Calculated properties

crystal, space group, system, experiment, functional, remark, γ_surf [J/m²]
SrGeSe2, P21/c, (010) surface, -, DFT (r2SCAN), -, 0.26
intermetallic SrCoAl4, P6/mmm, "(11-20) surface plane, no spin", -, DFT (r2SCAN), perhaps lowered by a distortion, 0.93
intermetallic HoHg3, P63/mmc, "(10-10) surface plane, 2 Hg termination above HoHg", -, DFT (r2SCAN), -, 0.63
C12H12F4O8Zn, P-1, "(110) surface plane, H termination above H3O3", -, r2SCAN+rVV10, -, 0.19
LaOs2B2 (lanthanum osmium boride), Fddd, "(001) surface plane, Os termination above LaB2", -, DFT (r2SCAN), -, 2.26
Zn4OSe3, P-43m, (100) surface, -, DFT (r2SCAN), -, 0.51
Li3Sr3La5O12 (lithium strontium lanthanum oxide), Pm, (100) surface plane, -, DFT (r2SCAN), -, 0.95
CdBeTe2, Pna21, (100) surface, -, r2SCAN+rVV10, -, 0.41
Ba2OTe, P4/nmm, "(100) surface plane, Ba2OTe termination above Ba2OTe", -, r2SCAN+rVV10, -, 0.64
intermetallic BaAuSn3, I4mm, (112) surface plane, -, DFT-LDA, -, 0.61
Pb2TiO4 (lead titanium oxide), P42/mbc, (110) surface plane, -, r2SCAN+rVV10, -, 0.53
ZnInPS, R3m, "(11-20) surface plane, 4.0 Å film", -, r2SCAN+D3(BJ), -, 0.59
Zr5O2N5, C2/m, (101) surface plane, -, DFT (r2SCAN), -, 1.36
intermetallic RuIr2, P63/mmc, (10-10) surface plane, -, r2SCAN+rVV10, -, 3.26
antiperovskite K3AuO, -, "(110) surface plane, half a layer of K termination above KAuO", -, r2SCAN+rVV10, "The ionisation energy lies outside the usual range, so it may be wrong", 0.39
double perovskite K2LiInF6, -, (100) surface plane, -, DFT (r2SCAN), -, 0.43
monoclinic ZrO2, P21/c, (11-1) surface plane, "ZrO2 (monoclinic, P21/c): mean surface energy = 2.9 J/m² (surface enthalpy, hydrated surface, averaged over facets, calorimetry on nanoparticles)", DFT (r2SCAN), -, 1.16
Cu2HgSiSeS3, Cm, (001) surface plane, -, DFT (r2SCAN), -, 0.34
Y3Ni3InSb2, Imm2, "(130) surface, no spin", -, DFT (r2SCAN), -, 1.15
intermetallic ScCo2, P63/mmc, "(10-10) surface plane, 8.2 Å film", -, r2SCAN+rVV10, doubtful: it includes the strain energy of another functional's geometry, 2.14
Sr10Ca2Ga4Al10O32Te, I-4, (100) surface plane, -, DFT (r2SCAN), -, 1.02
La2NI2, R-3m, (11-23) surface plane, -, r2SCAN+rVV10, -, 0.24
ErMn2Si2 (erbium manganese silicide), I4/mmm, (001) surface plane, -, DFT (r2SCAN), -, 1.99
fcc Sr, -, "(110) surface plane, half a layer of Sr termination above Sr", -, DFT (r2SCAN), -, 0.39